At the r²SCAN level, Sr5Ru19P12 (P-62m) shows a mass density of 8.19 g/cm³, a decomposition energy ΔEd (compound minus competing phases) of 107 meV atom⁻¹, an atomization energy per atom of 5.40 eV/atom and a N(EF) of 0.71 per eV per atom.

According to HSE06, brownmillerite-type dicalcium ferrite has a theoretical minimum direct band gap of 3.35 eV.

According to PBEsol, In2MgSe6Zn2 (P1) (+1% isotropic strain within the (100) plane) has a lowest q = 0 optical phonon frequency ν_opt (minus sign if imaginary) of 43.80 1/cm.

According to PBEsol, the neutral oxygen interstitial in AgPd6Sb (P4/mmm) (32-atom simulation cell) has an average DOS within approximately ±0.4 eV of the Fermi level of 0.732 states/eV per atom.